DFT results

1. Lu2O2(O2) in C2/m: derived from the study of a defect (r²SCAN, against HSE06's band edges), and from the study of self-trapping (r²SCAN, with the carrier's self-interaction removed) energy cost of replacing a hole with a proton -0.42 eV
2. Al4SnO7 in Pmn21, interstitial hydrogen (H_i): derived from the study of a defect (r²SCAN, against HSE06's band edges), and from the study of self-trapping (r²SCAN, with the carrier's self-interaction removed) energy cost of replacing a hole with a proton -0.64 eV